formula  space group  theory  magnetic moment per formula unit [μB]
cubic Hf<sub>8</sub>N<sub>7</sub>  Fm-3m  DFT (r2SCAN)  0.00